r2SCAN+rVV10 with HSE06 band edges run on Pb(OH)Cl in C2/m, H vacancy (remark: further charges may be stable) finished: number of unpaired electrons in the 0 charge state = 1, number of unpaired electrons in the -1 charge state = 0.00
r2SCAN with HSE06 band edges run on rhombohedral MgHgO₂ (magnesium mercury oxide) in R3̄m, Cl substitutional on O (Cl_{O}) (remark: further charges may be stable) finished: number of unpaired electrons in the +1 charge state = 0.00, number of unpaired electrons in the 0 charge state = 1
r2SCAN with HSE06 band edges run on o-HfO₂ in Pca2₁, Pd interstitial (Pdᵢ) (remark: further charges may be stable) finished: number of unpaired electrons in the +4 charge state = 0.00, number of unpaired electrons in the +2 charge state = 0.00, number of unpaired electrons in the +1 charge state = 1, number of unpaired electrons in the 0 charge state = 0.00, number of unpaired electrons in the -2 charge state = 0.00, number of unpaired electrons in the -3 charge state = 1
r2SCAN+rVV10 with HSE06 band edges run on Sr2CaP2 in Ibam, C on P's site finished: number of unpaired electrons in the +2 charge state = 1, number of unpaired electrons in the 0 charge state = 1, number of unpaired electrons in the -1 charge state = 0.00
r2SCAN with HSE06 band edges run on Na6MgS4 in P63mc, Na vacancy, site 6c at 0.47 0.53 0.33 (remark: further charges may be stable) finished: number of unpaired electrons in the 0 charge state = 1, number of unpaired electrons in the -1 charge state = 0.00
r2SCAN with HSE06 band edges run on cubic MgZn₃S₄ (magnesium zinc sulfide) in P4̄3m, Li substitutional on Mg (Li_{Mg}) finished: number of unpaired electrons in the +1 charge state = 0.00, number of unpaired electrons in the 0 charge state = 1, number of unpaired electrons in the -1 charge state = 0.00
r2SCAN+rVV10 with HSE06 band edges run on rhombohedral Sc₃In₃ZrSe₈ (scandium indium zirconium selenide) in R3̄m, Ni substitutional on Zr (Ni_{Zr}) (remark: further charges may be stable) finished: number of unpaired electrons in the -2 charge state = 2
r2SCAN+rVV10 with HSE06 band edges run on rock-salt PbTe in Fm-3m, interstitial Pb finished: number of unpaired electrons in the +2 charge state = 0.00, number of unpaired electrons in the +1 charge state = 1, number of unpaired electrons in the 0 charge state = 0.00
r2SCAN with HSE06 band edges run on orthorhombic BaSbO₂F in Cmcm, F vacancy (V_{F}) (remark: further charges may be stable) finished: number of unpaired electrons in the +1 charge state = 0.00, number of unpaired electrons in the 0 charge state = 1
r2SCAN with HSE06 band edges run on hexagonal perovskite Ba₅Ta₄O₁₅, Ti substitutional on Ta (Ti_{Ta}), crystallographic site 2d, x/a = 1/3, y/b = 2/3, z/c = 0.9 finished: number of unpaired electrons in the +1 charge state = 0.00, number of unpaired electrons in the 0 charge state = 1, number of unpaired electrons in the -1 charge state = 0.00, number of unpaired electrons in the -2 charge state = 1
r2SCAN with HSE06 band edges run on rhombohedral Li₂ScIO₆ in R3, C substitutional on O (C_{O}), site 9b, x/a = 0.01, y/b = 0.38, z/c = 0.45 (remark: further charges may be stable) finished: number of unpaired electrons in the +4 charge state = 0.00, number of unpaired electrons in the +2 charge state = 0.00, number of unpaired electrons in the +1 charge state = 1, number of unpaired electrons in the 0 charge state = 0.00
r2SCAN with HSE06 band edges run on monoclinic Mg₂HfO₄ (magnesium hafnium oxide) in C2/m, native Mg interstitial (Mgᵢ) finished: number of unpaired electrons in the +2 charge state = 0.00, number of unpaired electrons in the +1 charge state = 1, number of unpaired electrons in the 0 charge state = 0.00